V5CrFe2 (I4/mmm, No. 139) by DFT (r2SCAN) → plasma frequency 4.58 eV, rms Fermi velocity 4.57 ×10⁵ m/s, resistivity times mean free path 11.3 ×10⁻¹⁶ Ω m², lowest plasma frequency 4.37 eV, highest plasma frequency 4.68 eV, resistivity times mean free path along best axis 10.8 ×10⁻¹⁶ Ω m²
ZrNiSn (zirconium nickel tin) (P63mc, No. 186) by DFT (r2SCAN) → reflectance (450 nm) 46 %, reflectance (550 nm) 50 %, reflectance (633 nm) 51 %, reflectance (650 nm) 52 %
TiAg (P4/mmm, No. 123) by AM05 (remark: doubtful: it includes the strain energy of another functional's geometry) → energy relative to the R-3m order -62.29 meV/atom
Ni2PtSe4 (Fd-3m, No. 227) by DFT (r2SCAN) → plasma frequency 3.92 eV, rms Fermi velocity 4.82 ×10⁵ m/s, resistivity times mean free path 16.1 ×10⁻¹⁶ Ω m²
BaCaBeSb2 (Cmc21), +0.8% biaxial strain in the (100) plane by DFT (PBEsol) (remark: doubtful: the gap is so narrow that the bands may be crossed or inverted) → calculated band gap 0.06 eV
InAs1−xPx (x = 0.5625)/AlAs1−xSbx (x = 0.375) interface, coherently strained to (001)-oriented InP by HSE06 with spin–orbit coupling → electron barrier from the first layer into the second 0.727 eV, hole barrier from the first layer into the second -0.101 eV, calculated first layer's gap 0.896 eV, calculated second layer's gap 1.523 eV
Mn2Au3Al (Cmmm) by DFT (r2SCAN) → field gradient Vzz (Al) -0.43 ×10²¹ V/m², field gradient's asymmetry (Al) 0.07, quadrupole coupling size (Al) 1.54 MHz, highest NQR line (Al) 0.461 MHz
C11H10AgN3O3 (P2/c, No. 13) by r²SCAN+rVV10 → elastic constant (C46) 0.3 GPa
rock-salt YN (Fm-3m) by DFT (r2SCAN) → density 5.83 g/cm³, energy above competing phases -334 meV/atom, cohesive energy 6.41 eV/atom [observed: density = 5.887 g/cm³ (X-ray), cohesive energy = 6.203 eV per atom (heats of formation)]
Bi5CuS8 (C2) by DFT (r2SCAN) → elastic constant (C11) 73.5 GPa, elastic constant (C12) 36.2 GPa, elastic constant (C13) 33.5 GPa, elastic constant (C22) 85.0 GPa, elastic constant (C23) 21.6 GPa, elastic constant (C33) 65.3 GPa
Y5As4S (Immm, No. 71) by DFT (r2SCAN) → mean Bader basin volume (Y) 15.5 Å³, mean Bader basin volume (As) 33.2 Å³, mean Bader basin volume (S) 29.4 Å³
AlGeP (P3m1) by r²SCAN with spin–orbit coupling (remark: The undoped crystal's own electrons and holes change the coefficient by 10 μV/K or more up to 10¹⁸ per cm³ at 900 K, and the second set's often at heavier doping and lower temperature too. Those values hang on the gap, and on giving electrons and holes the same relaxation time. r2SCAN usually makes a gap too narrow. HSE06 gives these bands a gap of 1.20 eV) → undoped Seebeck coefficient (600 K) -80 μV/K, undoped Seebeck coefficient (900 K) -104 μV/K
NaLi2CuF6 (R3, No. 146) by DFT (r2SCAN) → field gradient Vzz (Na) 0.34 ×10²¹ V/m², field gradient's asymmetry (Na) 0.00, quadrupole coupling size (Na) 0.851 MHz, highest NQR line (Na) 0.426 MHz, field gradient Vzz (Cu) 0.168 ×10²¹ V/m², field gradient's asymmetry (Cu) 0.00
NbNi (Pmma, No. 51), -1.2% uniaxial strain along [001] by vdW-DF-C09 → density of states within about 0.2 eV of the Fermi level 1.127 states/eV per atom, mean Fermi velocity 2.963 10⁵ m/s
Cu2Ga2S3Se (R3m, No. 160) by r²SCAN+D3(BJ) → energy of formation -0.39 eV per atom
Ti4IrS8 (C2/m, No. 12) by DFT (r2SCAN) → elastic constant (C11) 144 GPa, elastic constant (C12) 52.8 GPa, elastic constant (C13) 46.9 GPa, elastic constant (C22) 165 GPa, elastic constant (C23) 46.3 GPa, elastic constant (C33) 167 GPa
cubic cesium potassium antimonide, missing antimony atom (v_Sb) by r²SCAN+rVV10 with HSE06 band edges → emission width at 300 K (electron capture at charge +2) 0.31 eV
Sc2RhPd (P4/mmm) by DFT (PBEsol) → energy of formation -0.94 eV per atom
NiVSe2 (P21/c, No. 14) by r²SCAN+rVV10 → largest spin moment within a sphere 1.21 μB, best other order less best altermagnet -19 meV per magnetic atom
La3GaO6 (Cmc21, No. 36) by DFT (r2SCAN) → hole mass (along c) 2.1 m_e, hole mass (along a) 10 m_e, hole mass (along b) 15 m_e
Tb2OSeF2 (P63/m, No. 176), at 300 K by DFT (r2SCAN) → median speed (heat carriers along the best direction) 1.6 km/s, median lifetime (heat carriers along the best direction) 7.6 ps
LiMgInBr6 (P-31c, No. 163) by r²SCAN+rVV10 → field gradient Vzz (Br) -23.3 ×10²¹ V/m², field gradient's asymmetry (Br) 0.89, quadrupole coupling size (Br) 174 MHz, highest NQR line (Br) 97.7 MHz
WRu (Pm-3m, No. 221), on the lattice of TiRu by mBEEF → density of states within about 0.2 eV of the Fermi level 1.247 states/eV per atom, mean Fermi velocity 4.760 10⁵ m/s, spin polarisation near the Fermi level 25.77 %, largest spin moment on one atom 0.611 μB
Cu2CoGeS4 (copper cobalt germanium sulfide) (I-42m, No. 121) by DFT (r2SCAN) → mean Bader charge (Cu) 0.55 e, mean Bader charge (Co) 0.90 e, mean Bader charge (Ge) 1.33 e, mean Bader charge (S) -0.83 e
LaYPtCu (Amm2, No. 38), on the lattice of LaYPtPd by DFT (r2SCAN) → resistivity at 300 K 36.3 μΩ cm
Cs2PdS2 (Cmc21), (010) surface, 12.5 Å film by HSE03 → calculated band gap 1.48 eV
Tl3Pb2USe6 (C2/m, No. 12) by r²SCAN+rVV10 → electron density of states mass 8.6 m_e, effective density of conduction states at 300 K 6.3e+20 per cm³, distance to the next conduction band of its spin 0.01 eV, hole mass 2.0 m_e, hole density of states mass 2.3 m_e, effective density of valence states at 300 K 8.8e+19 per cm³
SrCaLi2P2 (P-3m1, No. 164) by DFT (r2SCAN) → density 2.734 g/cm³, mean distance to the nearest neighbour 2.699 Å, lattice constant a 4.317 Å, lattice constant c 7.658 Å, mean distance from the Li site to its 3 nearest neighbours 2.497 Å
MnCo3Sb12 (R-3, No. 148) by DFT (r2SCAN) → energy of formation -0.11 eV per atom
Sr2Ag16In (R3m) by DFT (r2SCAN) → electrons per atom (filled shells, Ag 4d) 9.9, band centre from the Fermi level (filled shells, Ag 4d) -4.86 eV, electrons per atom (filled shells, In 5s) 1.6, band centre from the Fermi level (filled shells, In 5s) -5.40 eV, electrons per atom (filled shells, In 5p) 2.5, band centre from the Fermi level (filled shells, In 5p) -3.13 eV
Rb2MgPu3O12 (R-3m, No. 166) by DFT (r2SCAN) → volume 16.9 Å³ per atom
La6Ag3Al (P21/m, No. 11) by DFT (r2SCAN) → electrons per atom (filled shells, La 5d) 2.3, band centre from the Fermi level (filled shells, La 5d) -1.36 eV, electrons per atom (filled shells, La 4f) 0.1, band centre from the Fermi level (filled shells, La 4f) -1.11 eV, electrons per atom (filled shells, Ag 4d) 9.7, band centre from the Fermi level (filled shells, Ag 4d) -5.07 eV